| crystal | symmetry | system | theory | remark | theoretical band gap Eg [eV] | measured |
|---|---|---|---|---|---|---|
| cubic Mg4Ir8Al3Si | Pm-3m | - | r2SCAN | - | 0.0 | - |
| monoclinic SiO2 (silica) | C2 | [100] axis strained uniaxially by -1.5% | PBE0 | - | 8.4 | unstrained SiO2 (phase not stated): band gap = 9.0 eV (indirect) |
| Ba2CaPt4Zn3 | P-4m2 | - | r2SCAN | - | 0.0 | - |
| HfSn2GeO8 | Immm | - | LAK | - | 2.5 | - |
| monoclinic FeVTe3 | P2_1/m | - | HSE06 | - | 0.0 | - |
| Fe(HF2)F2 | C2/c | - | HSE06 | - | 5.2 | - |
| Na3Sc2AlSe6 | C2/m | - | HSE06 | - | 2.1 | - |
| TiIrAl4 | Cmmm | - | HISS+SOC | - | 0.0 | - |
| orthorhombic CaMgCoSnS4 | Cmc2_1 | - | r2SCAN | - | 0.6 | - |
| Na5V2N5 | C2/m | - | HSE06 | - | 2.5 | - |
| orthorhombic NaMnZrS3 | Cmcm | - | HSE06 | - | 0.0 | - |
| ScPtAgIn | - | thin film exposing the (110) face, about 12 Å thick, with mercury in place of the outermost silver | HSE06 | - | 0.0 | - |
| tetragonal WSi | P4/nmm | (101) surface plane, t_film = 11.0 Å | HSE06 | - | 0.0 | - |
| triclinic Li5Ni3Ti2O10 | P-1 | - | HSE06 | - | 1.9 | - |
| monoclinic Ag2SiS3 | P2_1/c | [010] axis strained by +3%, remaining dimensions unchanged | GW (G0W0@r²SCAN) | - | 2.5 | - |
| tetragonal CoIrAl2 | P4/mmm | periodic 4/4 multilayer | HSE06 | - | 0.0 | - |
| Ti2NiPtSn2 | Pm | - | HSE06 | - | 0.6 | - |
| orthorhombic Eu3SbO7 | Cmcm | - | HSE06 | - | 2.8 | - |
| Ag8BiIn8Te7S7At | P1 | - | HSEsol | - | 0.7 | - |
| monoclinic CeYO2Se | Cm | - | r2SCAN | - | 0.6 | - |
| orthorhombic Cu2CdGeS2Se2 | Fmm2 | - | LDA | doubtful: the gap is so narrow that the bands may be crossed or inverted | 0.1 | - |
| Sn6Te5S | C2/m | - | HSE06 | - | 0.0 | - |
| orthorhombic W3TiC4 | Cmm2 | - | revTPSS | - | 0.0 | - |
| HgPd2Ag | Fm-3m | - | HSE06 | - | 0.0 | - |